Calculated properties

Crystal, Symmetry, Case, Theory, Remark, Result
ordered In0.75Al0.25P0.5Sb0.5, Cmm2, -, evGW0@r2SCAN, -, theoretical lowest direct bandgap 0.679 eV
FrRb3I4, Cmmm, -, HSE06, -, theoretical lowest direct bandgap 4.689 eV
LaCuO3, Ama2, -, PBEsol, doubtful, theoretical lowest direct bandgap 0.998 eV
Ga3BP3Sb, Amm2, -, HSE06, -, theoretical lowest direct bandgap 1.541 eV; reciprocal of the direction-averaged inverse hole effective mass 0.224 m0; Hill shear modulus 61.94 GPa; polycrystalline Young's modulus (Hill) 150.9 GPa; ν_H 0.218; empirically estimated Vickers hardness 9.352 GPa
Na2AgAs, Cmcm, on the lattice of Na2AgSb, rev-vdW-DF2, -, theoretical lowest direct bandgap 0.721 eV
ordered Ge0.125Si0.875, Cm, "-2.4% biaxial strain in the (001) plane, other dimensions held", HSE06, -, theoretical lowest direct bandgap 1.444 eV; strain energy per atom 18.05 meV per atom; avg. in-plane stress (+ = tension) -6.195 GPa
ScAlPAs, R3m, -, HSE06, -, theoretical lowest direct bandgap 2.261 eV; reciprocal of the direction-averaged inverse hole effective mass 0.387 m0
Ba2InO3Cl, P4/nmm, -, DD-RSH-CAM, -, theoretical lowest direct bandgap 5.537 eV